Task: estimate the r2SCAN result for AgCr2S4 (Fd-3m) (at a temperature of 600 K) (remark: metallic, and in good metals electrons carry most of the heat; the lattice part leaves out scattering by electrons, so may be too high).
Answer: lattice thermal conductivity 3.4 W/(m K), isotopically pure lattice thermal conductivity 3.4 W/(m K), lattice thermal conductivity in 100 nm grains 2.3 W/(m K), lattice thermal diffusivity 1.6 mm²/s, isochoric heat capacity 2.16 MJ/(m³ K) and heat capacity weighted anharmonic linewidth percent of frequency 2.3

Task: estimate the r2SCAN result for γ-MnP4.
Answer: rms displacement at 298 K (Mn, a) 0.050 Å, rms displacement at 298 K (Mn, b) 0.048 Å, rms displacement at 298 K (Mn, c) 0.051 Å, rms displacement at 298 K (P, a) 0.057 Å, rms displacement at 298 K (P, b) 0.059 Å and rms displacement at 298 K (P, c) 0.061 Å

Task: estimate the r2SCAN+rVV10 with HSE06 band edges result for an Ag self-interstitial in AgIn5Se8 (P-42m) (in the growth limit that most favours this defect).
Answer: formation energy with Fermi level in mid gap -0.22 eV

Q: What does HSE06+BSE give for β-AsBiO4 (under biaxial strain of -1% in the (110) plane)?
A: The refractive index at 589 nm with excitons is 2.433.
When unstrained AsBiO4 (tetrarooseveltite, scheelite type, I41/a) is measured, the refractive index is 2.2 (at 589 nm, mean index).